DFT results

Formula & Space group & System & Theory & Remark & E − E_FM (FM-initialized reference) [meV per Mn atom] \\
\hline
indium manganese gallium chloride (InMnGaCl₆) & P312, no. 149 & AFM, alternating (101̄1) planes & vdW-DF-C09 & doubtful: it includes the strain energy of another functional's geometry & -2.96 \\